Calculated properties

[HSE06] magnesium tellurite molybdate [P21212, No. 18], hydrogen interstitial: transition level ε(+/0) measured from the VBM = 2.63 eV, transition level ε(+/0) measured down from the CBM = 1.56 eV
[HSE06] ZnCu2SiSe2S2 [C2, No. 5], cobalt substituting for zinc: transition level ε(0/−) measured from the VBM = 1.62 eV, transition level ε(0/−) measured down from the CBM = 0.44 eV
[r2SCAN] amorphous TeO2, silver interstitial, site average (remark: the same calculation in HSE06 failed its lab check; a learned potential made the glass): transition level ε(3+/2+) measured from the VBM = 1.03 eV, transition level ε(2+/+) measured from the VBM = 0.15 eV, transition level ε(+/0) measured from the VBM = 2.42 eV, transition level ε(0/−) measured from the VBM = 1.40 eV, transition level ε(3+/+) measured from the VBM = 0.59 eV, transition level ε(+/−) measured from the VBM = 1.91 eV
[HSE06] Sr2GaTaO6 [I4/m], Ta on Ga's site: transition level ε(2+/+) measured from the VBM = 4.60 eV, transition level ε(2+/+) measured down from the CBM = 1.06 eV, transition level ε(+/0) measured from the VBM = 4.83 eV, transition level ε(+/0) measured down from the CBM = 0.83 eV, transition level ε(0/−) measured from the VBM = 5.04 eV, transition level ε(0/−) measured down from the CBM = 0.63 eV
[HSE06] Li2PtI6O18 [P3, No. 143], interstitial oxygen: transition level ε(2+/0) measured from the VBM = 1.23 eV, transition level ε(2+/0) measured down from the CBM = 2.30 eV, transition level ε(0/2−) measured from the VBM = 2.42 eV, transition level ε(0/2−) measured down from the CBM = 1.11 eV
[r2SCAN] amorphous InGaZnO4, indium antisite on the gallium site, site average (remark: the same calculation in HSE06 failed its lab check; a learned potential made the glass): transition level ε(+/0) measured from the VBM = -0.16 eV
[HSE06] Cu2ZnSnS4 [Pmn21], Al on Sn's site: transition level ε(0/−) measured from the VBM = 0.07 eV, transition level ε(0/−) measured down from the CBM = 1.15 eV
[r2SCAN] elemental silicon, defect pair of interstitial silicon and antimony on a lattice site (remark: the host may rearrange around Sb_Si–Si_i(-1)): transition level ε(0/−) measured from the VBM = 0.64 eV
[r2SCAN+rVV10 with HSE06 band edges] In3AgP2Te2 [P-4m2, No. 115], tellurium antisite on the phosphorus site: transition level ε(+/0) measured from the VBM = 0.72 eV, transition level ε(+/0) measured down from the CBM = 0.01 eV
[r2SCAN with HSE06 band edges] InZn3AgS5 [P1, No. 1], indium vacancy, Wyckoff position 1a (0.5, 0.74, 0.2) (remark: further charges may be stable): transition level ε(2+/+) measured from the VBM = 0.14 eV, transition level ε(2+/+) measured down from the CBM = 2.27 eV, transition level ε(+/−) measured from the VBM = 0.89 eV, transition level ε(+/−) measured down from the CBM = 1.52 eV, transition level ε(2−/3−) measured from the VBM = 1.72 eV, transition level ε(2−/3−) measured down from the CBM = 0.69 eV
[r2SCAN with HSE06 band edges] In2HgCu2S5 [Cm, No. 8], hydrogen interstitial: transition level ε(+/0) measured from the VBM = 0.74 eV, transition level ε(+/0) measured down from the CBM = 0.01 eV
[r2SCAN+rVV10 with HSE06 band edges] Zn4TeSe3 [R3m], Te on Zn's site, site 3a at 0 0 0.49 (remark: further charges may be stable): transition level ε(+/0) measured from the VBM = 0.05 eV, transition level ε(+/0) measured down from the CBM = 1.47 eV, transition level ε(0/−) measured from the VBM = 1.06 eV, transition level ε(0/−) measured down from the CBM = 0.45 eV, transition level ε(−/2−) measured from the VBM = 1.34 eV, transition level ε(−/2−) measured down from the CBM = 0.18 eV
[r2SCAN+rVV10 with HSE06 band edges] DyTb2Cs3S6 [C2/m, No. 12], cesium antisite on the terbium site (remark: further charges may be stable; 4f levels left out): transition level ε(−/2−) measured from the VBM = 1.16 eV, transition level ε(−/2−) measured down from the CBM = 1.83 eV
[PBE0] monoclinic ZrO2 [P21/c], Ca on Zr's site next to Sc on Zr's site (remark: the host may rearrange around Ca_Zr–Sc_Zr(-1)): transition level ε(−/3−) measured from the VBM = 2.01 eV
[HSE06] zirconium disulphide [P63mc, No. 186], zirconium vacancy: transition level ε(2+/0) measured from the VBM = 0.46 eV, transition level ε(2+/0) measured down from the CBM = 1.33 eV, transition level ε(0/2−) measured from the VBM = 1.27 eV, transition level ε(0/2−) measured down from the CBM = 0.52 eV
[HSE06] anhydrite (anhydrous calcium sulfate), carbon substituting for oxygen, at (0, 0.2, 0.58), Wyckoff 8f: transition level ε(−/2−) measured from the VBM = 5.54 eV, transition level ε(−/2−) measured down from the CBM = 2.55 eV
[r2SCAN with HSE06 band edges] Y(CN2)F [P21/m], interstitial Y: transition level ε(3+/+) measured from the VBM = 2.50 eV, transition level ε(3+/+) measured down from the CBM = 2.05 eV, transition level ε(+/0) measured from the VBM = 3.45 eV, transition level ε(+/0) measured down from the CBM = 1.11 eV
[HSE06] alpha-bismuth orthotantalate, tantalum vacancy: transition level ε(2−/3−) measured from the VBM = 1.68 eV, transition level ε(2−/3−) measured down from the CBM = 2.78 eV
[r2SCAN with HSE06 band edges] aluminum orthotantalate [I41md, No. 109], tantalum antisite on the aluminum site: transition level ε(−/2−) measured from the VBM = 4.04 eV
[HSE06] Cu2WO4 [P-1], Zn on Cu's site, site 2i at 0.22 0.7 0.4: transition level ε(+/0) measured from the VBM = 1.58 eV, transition level ε(+/0) measured down from the CBM = 0.75 eV, transition level ε(0/−) measured from the VBM = 2.32 eV, transition level ε(0/−) measured down from the CBM = 0.01 eV
[r2SCAN with HSE06 band edges] Mg2SiSe4 [Pnma, No. 62], silicon antisite on the selenium site, 8d site (0.17, 0.52, 0.25) (remark: further charges may be stable): transition level ε(4+/2+) measured from the VBM = 0.17 eV, transition level ε(4+/2+) measured down from the CBM = 2.90 eV, transition level ε(2+/+) measured from the VBM = 1.11 eV, transition level ε(2+/+) measured down from the CBM = 1.96 eV, transition level ε(+/0) measured from the VBM = 1.43 eV, transition level ε(+/0) measured down from the CBM = 1.64 eV
[HSE06] BeAg2GeS4 [I-4, No. 82], hydrogen interstitial: transition level ε(+/−) measured from the VBM = 1.87 eV, transition level ε(+/−) measured down from the CBM = 0.79 eV
[DD-RSH-CAM] ZnBaAsF [P4/nmm, No. 129], carbon substituting for arsenic (remark: further charges may be stable): transition level ε(0/−) measured from the VBM = 0.79 eV, transition level ε(0/−) measured down from the CBM = 0.66 eV
[r2SCAN with HSE06 band edges] La3GaO6 [Cmc21], Cr on Ga's site: transition level ε(3+/2+) measured from the VBM = 1.27 eV, transition level ε(3+/2+) measured down from the CBM = 4.21 eV, transition level ε(2+/+) measured from the VBM = 1.87 eV, transition level ε(2+/+) measured down from the CBM = 3.61 eV, transition level ε(+/0) measured from the VBM = 3.44 eV, transition level ε(+/0) measured down from the CBM = 2.04 eV